## IrMgO4 [Pnc2, #30]
DFT-HSE06 results
largest absolute integrated magnetization in any Ir atomic sphere: 0.95 μ_B
largest absolute integrated magnetization in any O atomic sphere: 0.41 μ_B

## ordered Zr0.5Ti0.5F3 [R-3m, #166]
DFT-HSE06 results
largest absolute integrated magnetization in any Ti atomic sphere: 1.40 μ_B

## FeTa3P6O24 [R3, #146]
DFT-HSE06 results
largest absolute integrated magnetization in any Fe atomic sphere: 4.14 μ_B

## KCa(CO3)2 [C2/c]
DFT-HSE06 results
largest absolute integrated magnetization in any O atomic sphere: 0.12 μ_B

## Rb2LiTiBr6 [C2/m]
DFT-HSE06 results
largest absolute integrated magnetization in any Ti atomic sphere: 0.86 μ_B

## CoNiCuF6 [C2/c, #15]
DFT-HSE06 results
largest absolute integrated magnetization in any Co atomic sphere: 2.62 μ_B
largest absolute integrated magnetization in any Ni atomic sphere: 1.75 μ_B
largest absolute integrated magnetization in any Cu atomic sphere: 0.83 μ_B

## Fe7O8 [P-1, #2]
DFT-HSE06 results
largest absolute integrated magnetization in any Fe atomic sphere: 4.02 μ_B
largest absolute integrated magnetization in any O atomic sphere: 0.10 μ_B

## CoBa2KO4 [I4/mmm, #139]
DFT-HSE06 results
largest absolute integrated magnetization in any Co atomic sphere: 1.72 μ_B

## FeNiAg2F7 [Imma, #74]
DFT-HSE06 results
largest absolute integrated magnetization in any Fe atomic sphere: 4.10 μ_B
largest absolute integrated magnetization in any Ni atomic sphere: 1.74 μ_B
largest absolute integrated magnetization in any F atomic sphere: 0.14 μ_B

## IrAcK2O6 [C2/m, #12]
DFT-HSE06 results
largest absolute integrated magnetization in any Ir atomic sphere: 0.79 μ_B
largest absolute integrated magnetization in any O atomic sphere: 0.21 μ_B

## Co3Cd2O8 [P-1, #2]
DFT-HSE06 results
largest absolute integrated magnetization in any Co atomic sphere: 0.97 μ_B
largest absolute integrated magnetization in any O atomic sphere: 0.14 μ_B

## VLaF5 [C2/c, #15]
DFT-HSE06 results
largest absolute integrated magnetization in any V atomic sphere: 2.25 μ_B

## Eu3Mn2CmO8 [Amm2, #38]
DFT-HSE06 results
largest absolute integrated magnetization in any Eu atomic sphere: 6.41 μ_B
maximum magnitude of the sphere-integrated Cm moment: 6.35 μ_B
largest absolute integrated magnetization in any Mn atomic sphere: 3.36 μ_B
largest absolute integrated magnetization in any O atomic sphere: 0.13 μ_B

## BiAg3Cl7 [Cm, #8]
DFT-HSE06 results
largest absolute integrated magnetization in any Ag atomic sphere: 0.35 μ_B
largest absolute integrated magnetization in any Cl atomic sphere: 0.12 μ_B

## ZrI2Br [Ama2]
DFT-HSE06 results
largest absolute integrated magnetization in any Zr atomic sphere: 0.24 μ_B

## MnCu2TlCl8 [P-1, #2]
DFT-HSE06 results
largest absolute integrated magnetization in any Mn atomic sphere: 3.73 μ_B
largest absolute integrated magnetization in any Cu atomic sphere: 0.67 μ_B
largest absolute integrated magnetization in any Cl atomic sphere: 0.14 μ_B

## WCrAlO6 [P-31c, #163]
DFT-HSE06 results
largest absolute integrated magnetization in any Cr atomic sphere: 2.51 μ_B

## MnMgO2 [Fd-3m, #227]
DFT-HSE06 results
largest absolute integrated magnetization in any Mn atomic sphere: 4.25 μ_B

## Sr3Ca5Mn4Fe4O24 [Cm]
DFT-HSE06 results
largest absolute integrated magnetization in any Fe atomic sphere: 3.59 μ_B
largest absolute integrated magnetization in any Mn atomic sphere: 2.77 μ_B

## Ni3CuCs2F12 [R-3m, #166]
DFT-HSE06 results
largest absolute integrated magnetization in any Ni atomic sphere: 1.51 μ_B
largest absolute integrated magnetization in any Cu atomic sphere: 1.26 μ_B

## UMgRbCl6 [P-31c, #163]
DFT-HSE06 results
largest absolute integrated magnetization in any U atomic sphere: 2.72 μ_B

## Mo2VInO8 [P-3m1, #164]
DFT-HSE06 results
largest absolute integrated magnetization in any V atomic sphere: 1.50 μ_B

## Cu2Tl2NaF7 [I4/mmm, #139]
DFT-HSE06 results
largest absolute integrated magnetization in any Cu atomic sphere: 0.83 μ_B

## PrMn7O12 [C2/m]
DFT-HSE06 results
remark: 4f moments left out
largest absolute integrated magnetization in any Mn atomic sphere: 3.49 μ_B